Calculated properties

crystal & space group & theory & opposite-spin valence band edge below the VBM [eV] & absolute difference between majority- and minority-spin CBM energies [eV] \\
\hline
Y$_3$GdS$_6$ & #11 & r²SCAN & 0.00 & 0.18 \\
EuBr2 & P4/n & r²SCAN+rVV10 & 3.27 & 0.51 \\
vanadyl molybdate (VMoO$_5$) & #8 & r²SCAN+U+rVV10 & 1.59 & 0.30 \\
Cu4BrCl5 & Pmmn & r²SCAN+U & 0.19 & 3.15 \\
double perovskite In$_2$MnNiO$_6$ & - & r²SCAN+U & 0.64 & 0.48 \\
lanthanum cobalt manganite (La$_2$CoMnO$_6$) & #12 & r²SCAN+U & 0.18 & 0.74 \\
V$_2$MgO$_2$F$_6$ & #1 & r²SCAN+U & 2.12 & 0.86 \\
SnCo$_3$O$_8$ & #186 & r²SCAN+U & 0.01 & 0.12 \\
PaY$_2$Rb$_2$Se$_6$ & #12 & r²SCAN+rVV10 & 1.73 & 0.10 \\
CoGdCsO$_3$ & #63 & r²SCAN+U & 0.54 & 1.26 \\
Hg3UTe2Cl6 & P21/c & r²SCAN+rVV10 & 1.44 & 0.67 \\
SnNpKCl$_6$ & #163 & r²SCAN+U & 0.97 & 0.59 \\
NpLaCs$_2$Se$_4$ & #164 & r²SCAN+rVV10 & 1.89 & 0.15 \\
EuSO$_4$F & #62 & r²SCAN & 0.15 & 3.83 \\
murdochite-type Ni6MnO8 & Fm-3m & r²SCAN+U & 0.00 & 0.91 \\
Fe2Ti3V(PO4)6 & P1 & r²SCAN+U & 2.51 & 0.15 \\
NpMnBr$_6$ & #148 & r²SCAN+U & 0.42 & 1.01 \\
TiFr$_3$Cl$_6$ & #15 & r²SCAN+U+rVV10 & 1.74 & 0.62 \\
AuMgF$_6$ & #148 & r²SCAN & 1.04 & 0.07 \\
PuMn$_2$RbI$_8$ & #147 & r²SCAN+U & 0.24 & 1.71 \\
BiEu$_3$O$_7$ & #2 & r²SCAN & 1.14 & 0.99 \\
OsRb$_2$Cs$_3$O$_6$ & #12 & r²SCAN & 1.48 & 0.19 \\
Fe$_3$Mn$_3$Li$_4$Te$_2$O$_{16}$ & #8 & r²SCAN+U & 1.23 & 0.88 \\
EuK$_2$O$_3$ & #15 & r²SCAN & 0.81 & 4.28 \\